formula & symmetry & system & functional & result \\
\hline
Rb3O2F2 & No. 71 & - & r²SCAN & E_form -2.02 eV atom⁻¹ \\
copper selenophosphate & No. 31 & point defect Hg_Cu (site 1 of 2), 8.33% Hg-doped & GGA-PBEsol & calculated energy separation between the highest filled and lowest empty states 0.000 eV \\
Zr5BN4 & No. 87 & - & r²SCAN & CIE L* 64; a* (CIELAB colour) 9; b* 7; colour coordinate C* (CIELAB) 11 \\
InCeSe2 & No. 166 & - & r2SCAN+rVV10 & E_above_hull 81 meV per atom; cohesive energy 4.56 eV atom⁻¹; crystallographic density Dx 5.61 g/cm3 \\
ZrRhIrPt & Pmmm & - & r²SCAN & average interband ε₂ between 800 and 2500 nm 30 \\
AcTlI & No. 166 & - & HSE & calculated energy gap 0.62 eV \\
BiCa3As & No. 59 & for T = 300 K & r2SCAN+rVV10 & lattice thermal conductivity κL 0.91 W/(m·K); lattice thermal conductivity κ_pure of isotopically pure material 0.92 W/(m·K); lattice thermal conductivity at a crystallite size of 100 nm 0.76 W/(m·K); lattice heat diffusivity 0.69 mm²/s; CV 1.31 MJ/(m³ K); heat-capacity-weighted mean anharmonic linewidth relative to frequency (%) 5.9 \\
TiNdLiO4 & No. 129 & - & r²SCAN & shear modulus μ 62.8 GPa; tensile modulus 163 GPa; negative ratio of transverse to axial strain 0.30; crystallographic density Dx 5.22 g/cm3; bulk modulus −V(∂P/∂V) 130 GPa; elastic anisotropy index Aᵁ 1.6 \\